First-principles data

Task: estimate the r2SCAN result for the (212) surface of Mn2FeOs [P4/mmm].
Answer: vacuum work function 4.33 eV

Q: What does r2SCAN give for the (111) surface of C15 LuFe2 [Fd-3m] (ending in half a plane of Fe over Lu)?
A: The vacuum work function is 3.03 eV.

Task: estimate the BEEF-vdW result for the (10-10) surface of Zr₃Ir₂AuAl₃ [P-62m, No. 189] (18.9 Å thick).
Answer: vacuum work function 4.14 eV

Q: What does r2SCAN+rVV10 give for the (100) surface of SnGe3Te4 [Pmmm] (ending in half a plane of Ge2Te2 over SnGeTe2)?
A: The vacuum work function is 4.27 eV.

Task: estimate the r2SCAN result for the (310) surface of FeNi2 [Cmcm].
Answer: vacuum work function 4.66 eV

Task: estimate the r2SCAN result for the (011) surface of Sc₃GeS₂ [Immm, No. 71] (Sc-terminated, with Ge beneath).
Answer: vacuum work function 3.14 eV

Q: What does r2SCAN+rVV10 give for the (110) surface of Hg3TeS2 [Cc] (ending in Te over Hg and Te)?
A: The vacuum work function is 5.06 eV.

Task: estimate the HSE06 result for the (10-10) surface of YScIr [P-62m, No. 189] (6.1 Å thick).
Answer: vacuum work function 2.99 eV